## Cu1 Nb1 S3 (Pnma, no. 62)
r2SCAN+SOC results
remark: The undoped crystal's own electrons and holes change the coefficient by 10 μV/K or more up to 10¹⁹ per cm³ at 600 K and up to 10²⁰ at 900 K, and the second set's often at heavier doping and lower temperature too. Those values hang on the gap, and on giving electrons and holes the same relaxation time. r2SCAN usually makes a gap too narrow
Seebeck coefficient along c at zero doping and T = 600 K: 81 μV K⁻¹
Seebeck coefficient along c at zero doping and T = 900 K: 137 μV K⁻¹

## Au3 Ga6 Pd1 (P3m1, no. 156), pressurized to 12 GPa
LDA results
theoretical energy gap: 0.00 eV

## Ga2 Ni1 O6 V1 (C2/c, no. 15)
r2SCAN+U results
electron DOS mass m_de: 8.2 m0
N_c at 300 K: 5.9e+20 per cm³
separation between the lowest conduction band and the next one of the same spin: 0.05 eV
hole density-of-states effective mass: 18 m0
effective density of states for holes at T = 300 K: 1.9e+21 per cm³
E(VB) − E(VB−1) in the spin channel of the valence-band maximum: 0.11 eV

## Br8 Li2 Sn3 (P-1, no. 2)
HSEsol results
E_form: -1.05 eV/atom

## Mg2MoRu (P4mm)
r²SCAN results
imaginary part of the dielectric constant due to interband transitions at 0.5 eV: 14
imaginary part of the dielectric constant due to interband transitions at 0.75 eV: 25
imaginary part of the dielectric constant due to interband transitions at 1 eV: 28
imaginary part of the dielectric constant due to interband transitions at 1.25 eV: 27
imaginary part of the dielectric constant due to interband transitions at 1.5 eV: 36
imaginary part of the dielectric constant due to interband transitions at 2 eV: 25

## Bi2 Gd1 I1 O4 (P4/mmm, no. 123)
r²SCAN results
slope of E_g versus pressure: 101 meV/GPa
theoretical dE_g/d ln V: -6.53 eV
d(log moment)/d(log volume): 0.01
bulk modulus B: 64.7 GPa

## Fe3Ni4H (I4mm)
r²SCAN results
K_0: 197 GPa

## perovskite SrHfS3 (Pnma)
r²SCAN results
CBM effective mass: 0.46 m0

## TaCoNiZn (F-43m)
r²SCAN results
R at λ = 450 nm: 43 %
R at λ = 550 nm: 52 %
R at λ = 633 nm: 60 %
R at λ = 650 nm: 60 %

## Ge1 Ir2 Li6 (R-3m, no. 166)
r²SCAN results
shortest Ir–Ge distance: 2.43 Å
first-neighbor distance r(Li–Li): 2.46 Å

## Ba2 Hf1 O4 (I4/mmm, no. 139)
r2SCAN with HSE06 band edges results
p-type pinning energy E_pin(p) − E_VBM: 0.69 eV
n-type pinning energy below the conduction band minimum: -0.28 eV

## silver aluminum telluride (110) with a silver indium selenide (110) overlayer
r2SCAN+rVV10 with HSE06 band edges results
remark: not checked against measurements
valence band offset E_v(AgInSe2) − E_v(AgAlTe2): -0.31 eV
conduction band offset E_c(AgInSe2) − E_c(AgAlTe2): -1.39 eV

## Ir2 Sr1 Zn3 (Cmcm, no. 63)
r²SCAN results
average partial charge on strontium by Bader partitioning: 1.41 e
average partial charge on iridium by Bader partitioning: -1.06 e
average partial charge on zinc by Bader partitioning: 0.24 e

## orthorhombic zinc germanium dinitride (Pna2_1, no. 33)
r²SCAN results
crystallographic density D_x: 6.07 g/cm³
energy above the convex hull of competing phases: -229 meV/atom
cohesive energy (E_coh): 4.07 eV/atom

## Bi4 In1 Pd15 (P4/mmm, no. 123)
MS2 results
crystallographic density D_x: 12.78 g/cm³
DOS(E_F): 0.56 per eV per atom

## C9H12BrN3O4S (P-1, no. 2)
r2SCAN+rVV10 shifted to the HSE06 gap results
refractive index extrapolated to infinite wavelength: 1.78
clamped-ion dielectric permittivity ε(∞): 3.17
refractive index at 589 nm: 1.84
birefringence Δn at long wavelengths: 0.407
birefringence at 589 nm: 0.523
Abbe coefficient: 14

## Fr1 I4 Na3 (Cmmm, no. 65)
r2SCAN+D3(BJ)-ATM results
volume per atom: 40.1 Å^3/atom

## As2 S6 Ti1 (R3, no. 146), +0.75% (0001) biaxial strain
PET-OMAD-S+D3(BJ) (machine-learned potential) results
lowest zone-centre optic mode frequency (negative when imaginary): 71.94 cm⁻¹

## ZrAgGa2 (P4/mmm), +1.5% biaxial strain in the (001) plane
HSE results
lowest zone-centre optic mode frequency (negative when imaginary): 94.35 cm⁻¹

## Ag1 Ga4 Se7 (Pmn2_1, no. 31)
r2SCAN+rVV10 results
silver electric field gradient (V_zz): 15.3 ×10²¹ V/m²
silver electric field gradient (EFG) asymmetry parameter: 0.31

## Al3As2Sb (P1), neutral Al vacancy (site 3 of 6), 24-atom cell, from the pure elements
LDA results
remark: doubtful: it includes the strain energy of another functional's geometry
formation energy: 3.39 eV

## InGa3O6 (R-3), on the lattice of InAl3O6
GGA-PBEsol results
theoretical energy gap: 2.83 eV
observed: (In0.25Ga0.75)2O3 (alloy): band gap = 4.55 eV (film)

## Y2AsTe (P63/mmc)
r2SCAN+rVV10 results
volume-specific absorption cross-section σ_abs/V of a small sphere in H₂O (400–700 nm): 13 μm²/μm³
volume-specific absorption cross-section σ_abs/V of a small sphere in H₂O (700–1350 nm): 11 μm²/μm³

## Ba3 In2 O6 (I4/mmm, no. 139)
HSE results
N_v*K* (electrons, HSE06): 1.1
m_e* (HSE06, lightest direction): 0.30 m0
effective mass m* of electrons along the axis of largest mass from the HSE06 hybrid functional: 0.91 m0
min[E_CB2(k) − E_CB1(k)] for k near the CBM (HSE06): 1.52 eV
assured electron complexity factor (HSE06): 1.1
assured m*_DOS,e (HSE06): 0.41 m0